- rhombohedral Ge2Si3 (space group R3m), neutral missing Si atom (site 5 of 6), supercell size: 40 atoms: DFT (PBEsol) calculated HOMO-LUMO energy gap ΔE_HL 0.000 eV
- tetragonal barium tetrafluoroborate (space group I4/m): r2SCAN meta-GGA high-frequency dielectric constant 1.70
- monoclinic SnAs2O7 (space group C2/c), (010)-oriented surface: r2SCAN+rVV10 VBM depth below vacuum (semi-local functional) 8.61 eV, surface electron affinity E_ea calculated with a semilocal XC functional 5.14 eV
- trigonal AuCuSnBi (space group P3m1), (11-20) in-plane biaxial strain of -2%: SevenNet-l3i5 (machine-learned potential) energy difference ΔE with respect to the unstrained lattice 3.971 meV atom⁻¹, mean biaxial stress (tension positive) -1.398 GPa
- rhombohedral Li3Pd2 (space group R-3m): r2SCAN meta-GGA cell volume per atom 14.7 A^3/atom
- Hf3AlN (space group Cmcm): PBEsol, Reuss's bound at 300 K bulk modulus in the Reuss approximation at room temperature calculated with the PBEsol functional 155 GPa; vs expt.: Hf3AlN (phase not stated): bulk modulus = 149 GPa (ceramic)
- hexagonal Zr2Se (space group P63/mmc): r2SCAN+D4, from the optical spectrum free-carrier plasma frequency ω_p 1.89 eV
- cubic TiPtSi (space group F-43m): DFT (PBEsol) G_H 73.89 GPa, VRH Young's modulus 195.0 GPa, c11 246.9 GPa, c12 147.1 GPa, c44 96.15 GPa
- orthorhombic Pb2BiBrCl6 (space group Immm): r2SCAN, of the electrons alone birefringence Δn 0.060, refractive index n 2.368
- orthorhombic La2MgBe2Si4 (space group Cmmm): DFT (PBEsol) ΔE_f -0.32 eV atom⁻¹
- trigonal Tl2MgS2 (space group P-3m1): r2SCAN, averaged at 300 K direction-averaged hole mass 0.45 m0
- monoclinic europium(II) orthosilicate (space group P21/m): r2SCAN+rVV10 net magnetic moment μ 2.00 μB per atom; vs expt.: Eu2SiO4 (orthorhombic, Pnma): saturation moment per atom = 1.71 μB (powder, 0 K)
- AuCu3-type LaPd3, (001) in-plane biaxial strain of -3.6%: PET-OMAD-S (machine-learned potential) wavenumber of the lowest-lying optical phonon at the Brillouin zone centre (negative if imaginary) -94.63 cm-1
- rhombohedral uranyl difluoride (space group R-3m): r2SCAN+D4 volumetric mass density 6.47 g/cc, ΔE vs. competing phases -103 meV atom⁻¹; vs expt.: density = 6.37 g/cm³ (calculated from X-ray cell, X-ray diffraction)
- trigonal RbLu(SeO4)2 (space group P-3m1): r2SCAN meta-GGA volumetric mass density 4.15 g/cc, E_coh 4.40 eV atom⁻¹
- chalcopyrite BeCN2: r2SCAN, of the electrons alone, at long wavelengths refractive index n 2.144, birefringence Δn 0.030